Computed values

* BeMgO2(010) [Pna2_1, no. 33], top layer O, then MgBe, from the bulk band edges: r²SCAN surface ionisation energy 6.4 eV